Simulation summary

DFT (PBE) gives cubic Laves phase LaPt2 a net magnetic moment of 0.00 μB/formula unit.
r²SCANh gives LuSBr (Pmmn) a net magnetic moment of 0.00 μB/formula unit.